Calculated properties

Zn2GeSe4 (#121); a thermal average over PBEsol's bands (fitted to HSE06's, with spin-orbit coupling); hole transport effective mass m*σ from HSE06 bands 0.914 m_e
AlCd2AgSe4 (#121); a thermal average over PBEsol's bands (fitted to HSE06's, with spin-orbit coupling); hole transport effective mass m*σ from HSE06 bands 0.914 m_e